Cr2 Se5 W1 (P3m1) by r2SCAN+rVV10 (remark: the magnetic order is undecided) → largest atomic moment 2.87 μB, magnetisation 0.43 T, lead of parallel spins over the best other order 0.0 meV per magnetic atom
Cu1 Rh1 Sr3 (P2₁/m) by DFT-r2SCAN → volume 32 Å³ per atom